{"compound": "Ca₄SrO₅", "space_group": "C2/m, no. 12", "method": "r²SCAN with HSE06 band edges", "remark": "only lower bounds", "p-type limit of EF − EV [eV]": 0.05, "EC − EF at the n-type dopability limit [eV]": 0.01}
{"compound": "Hg2PBrCl", "space_group": "C2/m", "method": "r²SCAN+rVV10 with HSE06 band edges", "p-type limit of EF − EV [eV]": 1.01, "EC − EF at the n-type dopability limit [eV]": 0.36}
{"compound": "CuAlTeSe", "space_group": "Cc", "method": "r²SCAN with HSE06 band edges", "p-type limit of EF − EV [eV]": -0.12, "EC − EF at the n-type dopability limit [eV]": 1.21}
{"compound": "Al₂GaAs₃", "space_group": "Cc, no. 9", "method": "r²SCAN with HSE06 band edges", "p-type limit of EF − EV [eV]": -0.45, "EC − EF at the n-type dopability limit [eV]": -0.15}
{"compound": "Ca₂Sb₂S₅", "space_group": "P2₁/c, no. 14", "method": "r²SCAN+rVV10 with HSE06 band edges", "remark": "only lower bounds", "p-type limit of EF − EV [eV]": 0.12, "EC − EF at the n-type dopability limit [eV]": 0.57}